Calculated properties

At the r2SCANh level, B-Nb2O5 (C2/c) shows a calculated Eg (direct) of 4.06 eV, a calculated energy gap including spin-orbit interaction of 3.92 eV, a density ρ of 5.27 g/cm^3 and an energy relative to the most stable decomposition products of -78 meV per atom. When it is measured, the density is 5.29 g/cm³ (B, X-ray). When Nb2O5 (amorphous) is measured, the band gap is 3.4 eV. When Nb2O5 (orthorhombic, Pbam) is measured, the band gap is 3.5 eV.

According to r²SCAN, orthorhombic K₂U₇O₂₂ (Pbam) has a 2p orbital population per O atom (occupied states) of 4.4 and a DOS-weighted average of E − E_VBM over occupied O 2p states of -2.59 eV.

According to r²SCAN, monoclinic HfAg₅ (C2/m) has a resistivity–mean free path product along the worst axis of 19.3 ×10⁻¹⁶ Ω m².

At the DFT-LDA level, tetragonal TaCo₄Al₃ (I4/mmm) shows a magnetic moment per atom of 0.2 Bohr magnetons per atom.

At the r2SCAN+U+rVV10 level, rhombohedral Fe₃Sb₂O₇Br (R3m) shows a calculated bandgap energy of 1.9 eV.

At the r2SCAN+U level, RbCrMoF6 (C2/c) shows an average Bader volume per Rb atom of 27.1 Å³, an average Bader volume per Cr atom of 11.0 Å³, an average Bader volume per Mo atom of 13.3 Å³ and an average Bader volume per F atom of 16.4 Å³.

At the r2SCAN+rVV10 level, orthorhombic HgGeSe (Pmn2₁) (remark: elastically unstable) shows a density ρ of 7.41 g/cm^3.

At the r²SCAN level, Hf2Nb4C3As3 (C2/c) shows an arsenic 4s band centre (filled states only, Fermi level at zero) of -11.69 eV, a 4p orbital population per As atom (occupied states) of 3.6 and an arsenic 4p band centre (filled states only, Fermi level at zero) of -3.71 eV.